crystal  symmetry  method  elastic constant (C44) [GPa]  elastic constant (C55) [GPa]  elastic constant (C66) [GPa]
CaNiZn4  #51  DFT-r2SCAN  37.3  23.5  51.7